First-principles data

Task: estimate the r2SCAN+D3(BJ)-ATM result for the (001) surface of tetragonal NbSn2 (I4/mmm, tetragonal) (thickness t = 18.5 Å).
Answer: density of states within about 0.2 eV of the Fermi level 0.455 states/eV per atom

Q: What does r2SCAN+SOC give for orthorhombic Mo3NbW2 (Amm2, orthorhombic)?
A: The density of states within about 0.2 eV of the Fermi level is 0.444 states/eV per atom.

Task: estimate the DFT-HSE06 result for rhombohedral Cr3Sb2V3 (R32, rhombohedral) (pressurized to 10 GPa) (remark: doubtful: the average over energy may be far from the value at the Fermi level itself, and can even change the other way).
Answer: density of states within about 0.2 eV of the Fermi level 0.466 states/eV per atom

Task: estimate the WC result for ScY3Ag2 (P4/mmm).
Answer: density of states within about 0.2 eV of the Fermi level 1.046 states/eV per atom

Task: estimate the DFT-HSE06 result for TaVNi6 (Cmmm) (+3% uniaxial strain along [100]).
Answer: density of states within about 0.2 eV of the Fermi level 0.321 states/eV per atom, energy relative to the unstrained cell 9.022 meV/atom and uniaxial stress, positive in tension 8.413 GPa

Q: What does OFR2 give for HfWMn4 (F-43m) (+4.5% uniaxial strain along [111]) (remark: doubtful: the average over energy may be far from the value at the Fermi level itself, and can even change the other way)?
A: The density of states within about 0.2 eV of the Fermi level is 1.565 states/eV per atom.

Task: estimate the r2SCAN+rVV10 result for Cu3Ir4Ge2 (P-3m1) (on the lattice of Cu3Co4Ge2).
Answer: density of states within about 0.2 eV of the Fermi level 0.440 states/eV per atom

Task: estimate the rSCAN result for tetragonal CuMo2Ti2 (I4/mmm, tetragonal).
Answer: density of states within about 0.2 eV of the Fermi level 0.951 states/eV per atom

Task: estimate the DFT-PBEsol result for Mn3FeNi2 (P4/mmm) (+3% biaxial strain in the (110) plane).
Answer: density of states within about 0.2 eV of the Fermi level 0.917 states/eV per atom, spin polarisation near the Fermi level 3.72 %, largest spin moment on one atom 3.476 μB, energy relative to the unstrained cell 20.27 meV/atom and mean in-plane stress, positive in tension 9.121 GPa

Q: What does DFT (LDA) give for the (100) surface of tetragonal Al2Cu5Si (I4/mmm, tetragonal) (thickness t = 9.4 Å) (remark: doubtful)?
A: The density of states within about 0.2 eV of the Fermi level is 0.365 states/eV per atom.

Q: What does DFT-PBEsol give for trigonal C2Sc3Te2Y (P3m1, trigonal)?
A: The density of states within about 0.2 eV of the Fermi level is 0.304 states/eV per atom, the shear modulus (Hill average) is 61.17 GPa, the Young's modulus (Hill average) is 153.4 GPa, the elastic constant C11 is 168.7 GPa, the elastic constant C12 is 56.50 GPa and the elastic constant C13 is 75.97 GPa.

Q: What does DFT-HSE06 give for rhombohedral Fe3Ga2 (R-3m, rhombohedral)?
A: The density of states within about 0.2 eV of the Fermi level is 0.267 states/eV per atom, the spin polarisation near the Fermi level is -30.45 % and the largest spin moment on one atom is 2.900 μB.

Q: What does DFT-PBEsol give for tetragonal Fe2Ni3V (P4/mmm, tetragonal) (+1.6% isotropic strain within the (001) plane)?
A: The density of states within about 0.2 eV of the Fermi level is 0.803 states/eV per atom, the spin polarisation near the Fermi level is -15.53 %, the largest spin moment on one atom is 2.533 μB and the mean in-plane stress, positive in tension is 4.438 GPa.

Task: estimate the OFR2 result for tetragonal AgHfZn (P4/nmm, tetragonal).
Answer: density of states within about 0.2 eV of the Fermi level 0.496 states/eV per atom

Q: What does optB86b-vdW give for tetragonal B3N4Sb (P-4m2, tetragonal)?
A: The density of states within about 0.2 eV of the Fermi level is 0.175 states/eV per atom.

Q: What does DFT-PBEsol give for the (010) surface of RbO2 (C2/c) (6.8 Å film)?
A: The density of states within about 0.2 eV of the Fermi level is 1.518 states/eV per atom.

Task: estimate the DFT-HSE06 result for LaPtGa (P63/mmc).
Answer: density of states within about 0.2 eV of the Fermi level 0.641 states/eV per atom

Task: estimate the MS2 result for BaIr2Sb2 (I4/mmm).
Answer: density of states within about 0.2 eV of the Fermi level 0.535 states/eV per atom

Q: What does DFT (LDA) give for trigonal Hf3Pt2 (P-3m1, trigonal)?
A: The density of states within about 0.2 eV of the Fermi level is 0.920 states/eV per atom.

Task: estimate the DFT-HSE06 result for the (10-10) surface of hexagonal AlBa2 (P-62m, hexagonal) (thickness t = 15.2 Å).
Answer: density of states within about 0.2 eV of the Fermi level 0.972 states/eV per atom

Q: What does HSE03+SOC give for rhombohedral Fe (iron) (R-3m, rhombohedral)?
A: The density of states within about 0.2 eV of the Fermi level is 0.965 states/eV per atom and the mean Fermi velocity is 3.959 10⁵ m/s.

Q: What does DFT (LDA) give for rhombohedral BiCaSSe (R3m, rhombohedral)?
A: The density of states within about 0.2 eV of the Fermi level is 0.575 states/eV per atom and the mean Fermi velocity is 4.172 10⁵ m/s.

Task: estimate the DFT-HSE06 result for BaCaSnBiO6 (F-43m).
Answer: density of states within about 0.2 eV of the Fermi level 0.094 states/eV per atom

Q: What does optB88-vdW give for monteponite (cadmium(II) oxide) (-4.5% axial strain along [001] at fixed cross-section)?
A: The density of states within about 0.2 eV of the Fermi level is 0.144 states/eV per atom, the energy relative to the unstrained cell is 21.14 meV/atom and the uniaxial stress, positive in tension is -11.98 GPa.